First-principles data

Calculations on tetragonal TiFe<sub>2</sub>Al in P4/mmm with rVV10 yield a cell volume V of 49.83 Å³ and a number of atoms in the cell of 4.
With HSE06, we obtain for In2O3 in Ima2 a unit-cell volume of 254.6 Å³, a number of atoms in the cell of 20 and a volume per atom of 12.73 Å³.
Calculations on FeCoNi2 in I-4 with r2SCAN yield a unit-cell volume (Z = 8) of 350.4 Å³.
Calculations on α-NiS in P63/mmc with MACE-MPA-0 (machine-learned potential) yield a volume of the unit cell (Z = 2) of 53.87 Å³.
Calculations on zincblende boron monophosphide in F-43m with GFN1-xTB (tight binding) yield a volume of the unit cell (8 atoms) of 95.75 Å³.
Calculations on tetragonal Hg<sub>2</sub>SnGeAs<sub>4</sub> in I-42m with TM yield a cell volume V of 425.4 Å³ and a number of atoms in the cell of 16.
Calculations on cubic Ti<sub>4</sub>Zn<sub>2</sub>O in Fd-3m with r2SCAN yield a unit cell volume of 1539 Å³ and a number of atoms in the cell of 112.
With r²SCAN+rVV10, we obtain for orthorhombic CrCo<sub>2</sub> in Cmcm a unit-cell volume (12 atoms) of 122.5 Å³ and a volume per atom of 10.21 Å³.
Calculations on monoclinic Na<sub>3</sub>Y<sub>2</sub>ScO<sub>6</sub> in C2/m with r2SCAN yield a cell volume (Z = 2) of 313.7 Å³.
With r2SCAN, we obtain for orthorhombic Zr<sub>2</sub>N<sub>2</sub>Te in Immm a unit cell volume of 196.6 Å³ and a number of atoms in the cell of 10.
Calculations on Ag3Hg2In3Se8 in P-4 with HSE06 yield a volume of the conventional unit cell (16 atoms) of 457.0 Å³ and a volume per atom of 28.56 Å³.
With WC, we obtain for ZnPt2In3 in R3m a volume of the conventional unit cell (hexagonal axes) of 372.7 Å³ and a number of atoms in the cell of 18.